Calculated properties

Compound  Space group  Functional  In 5s orbital occupancy per atom  Centre of gravity of the occupied In 5s states with respect to the Fermi energy [eV]  In 5p orbital occupancy per atom  Centre of gravity of the occupied In 5p states with respect to the Fermi energy [eV]
ZrTiZnIn  P4mm, No. 99  r2SCAN meta-GGA  1.1  -6.20  2.4  -3.00